Computed values

formula & symmetry & system & theory & electronic specific heat coefficient [mJ/(mol K²)] & experiment \\
\hline
orthorhombic Ti₂AgAu & Pmm2 & 3/3 superlattice & PBEsol+DMFT & 27.864 & - \\
tetragonal ZrTaNbN & P4mm & - & PBEsol+DMFT & 5.124 & - \\
tetragonal CoIn₂ & I4/mcm & - & PBEsol+DMFT & 6.144 & - \\
tetragonal Ti₄FeZn & P4/mmm & - & PBEsol+DMFT & 10.740 & - \\
monoclinic Ta₂NbW₂Mo₄ & C2/m & - & PBEsol+DMFT & 9.981 & - \\
A15 V₃Ge & - & -1.5% strain applied along the [110] axis & PBEsol+DMFT & 21.828 & unstrained V3Ge (Pm-3n): Sommerfeld coefficient = 30 mJ/(mol K²) \\
tetragonal NiGaSe₂ & P4̄m2 & 6 GPa & PBEsol+DMFT & 25.960 & - \\
NbSe4 & P4/mcc & - & PBEsol+DMFT & 2.580 & - \\
triclinic Pd₂CoNiSb₈ & P1̄ & - & PBEsol+DMFT & 13.55 & - \\
trigonal Ir₂CoPdSi₂ & P3m1 & (0001) plane strained biaxially by -1% & PBEsol+DMFT & 28.866 & - \\
trigonal HfTi₃Bi₂P₂(112̄0) surface & P3m1 & thickness t = 5.5 Å & PBEsol+DMFT & 8.312 & - \\
tetragonal MgTaRu₂ & P4/mmm & - & PBEsol+DMFT & 5.128 & - \\
cubic TiCoCuAl & F4̄3m & - & PBEsol+DMFT & 11.152 & - \\
rhombohedral Ir₃Co₂(101̄1) surface & R3̄m & thickness t = 6.9 Å & PBEsol+DMFT & 57.35 & - \\
Hf4Mn & Ibam & +1% biaxial strain in the (001) plane, other dimensions held & PBEsol+DMFT & 21.100 & - \\
Co4NiPd3 & P-6m2 & - & PBEsol+DMFT & 235.60 & - \\
tetragonal SrLaTi₂O₆ & I4̄2m & - & PBEsol+DMFT & 11.35 & - \\
cubic TaTiW₂ & Fm3̄m & - & PBEsol+DMFT & 11.424 & - \\
orthorhombic Y₂Ni₂Ga & Immm & - & PBEsol+DMFT & 8.305 & - \\
triclinic HfTiZr₂O₂ & P1 & - & PBEsol+DMFT & 4.854 & - \\
trigonal V₂O & P3̄m1 & - & PBEsol+DMFT & 6.786 & - \\
TaTiP2 & Pc & - & PBEsol+DMFT & 6.624 & - \\
orthorhombic Zr₃Co₃Zn₂Hg & Ama2 & Pm chemical order, 67% hetero-pairs & PBEsol+DMFT & 24.714 & - \\
Pd3S2 & R32 & - & PBEsol+DMFT & 4.770 & - \\
tetragonal Hf₂MoAg & P4/mmm & - & PBEsol+DMFT & 7.696 & - \\
monoclinic RuBiO₄(001) surface & P2₁/c & thickness t = 3.7 Å & PBEsol+DMFT & 7.158 & - \\
rhombohedral CuO₂Br(112̄0) surface & R3̄m & thickness t = 4.7 Å & PBEsol+DMFT & 13.904 & - \\
rhombohedral WPd₂Cd & R3̄m & - & PBEsol+DMFT & 5.888 & - \\
tetragonal Sc₂ZrTiCo₄ & P4/mmm & - & PBEsol+DMFT & 31.976 & - \\
tetragonal CrSnGe & I4mm & - & PBEsol+DMFT & 7.287 & - \\
L10 VIr & P4/mmm & - & PBEsol+DMFT & 6.552 & - \\
hexagonal Ta₃VN₄ & P6̄m2 & - & PBEsol+DMFT & 0.712 & - \\